| Crystal | Symmetry | Case | Functional | Result |
|---|---|---|---|---|
| NaSnSb | P63mc | - | r2SCAN+rVV10 | interband absorption onset energy 1.29 eV; solar absorptance of an opaque sample 58 %; daylight transmission at 10 nm thickness 22 %; width of the energy range where the principal components of Re ε differ in sign 0.00 eV; avg. Im ε_inter for λ from 800 to 2500 nm 0.75 |
| trigonal ordered InP0.5As0.25Sb0.25 | P3m1, no. 156 | (11-20) surface plane, 6.4 Å thick film | PBEsol | surface EA 4.30 eV |
| orthorhombic strontium calcium phosphide (Sr2CaP2) | Ibam, no. 72 | Cr_Ca center, at the allowed chemical potentials that minimize its formation energy | r2SCAN+rVV10 with HSE06 band edges | energy of formation for net charge +4 with the electron chemical potential at the VBM 0.56 eV; energy of formation for net charge +3 with the electron chemical potential at the VBM -0.04 eV; energy of formation for net charge +2 with the electron chemical potential at the VBM -0.36 eV; energy of formation for net charge +1 with the electron chemical potential at the VBM -0.04 eV; energy of formation for net charge 0 with the electron chemical potential at the VBM 0.68 eV; energy of formation for net charge -1 with the electron chemical potential at the VBM 1.83 eV |
| trigonal zirconium nitride (Zr6N) | P-31m, no. 162 | - | r2SCAN | ħω_p 2.5 eV; rms Fermi velocity √⟨v_F²⟩ 0.24 ×10⁶ m/s; density of states at the Fermi level for both spins 0.87 per eV per atom; dimensionless electron–phonon coupling (EPC) strength λ 0.59; transport e-ph coupling strength (λtr) 0.52; median phonon energy weighted by α_tr²F(ω)/ω 17 meV |